Calculated properties

Task: estimate the r2SCAN + SOC result for holes in CsHgBr3 in P3121.
Answer: (PF/τ)_max (300 K) 7.5 ×10¹⁰ W/(m K² s), (PF/τ)_max (600 K) 8.1 ×10¹⁰ W/(m K² s) and (PF/τ)_max (900 K) 7.8 ×10¹⁰ W/(m K² s)

Q: What does r²SCAN give for EuSc4O6 in Cmcm?
A: The density is 5.41 g cm⁻³, the energy above the convex hull of competing phases is 72 meV atom⁻¹, the cohesive energy of the solid is 6.65 eV atom⁻¹ and the density of states at the Fermi energy is 0.30 per eV per atom.

Q: What does r²SCAN give for B3Ba3BrO9Pb2 in C222_1?
A: The rigidity modulus is 24.4 GPa, the E-modulus is 63.3 GPa, the Poisson ratio is 0.30, the density is 5.90 g cm⁻³, the bulk modulus of elasticity is 52.3 GPa and the universal anisotropy factor AU is 0.14.

Q: What does r²SCAN give for spinel Co2MnS4?
A: The C11 is 159 GPa, the C12 is 76.0 GPa and the C44 is 57.4 GPa.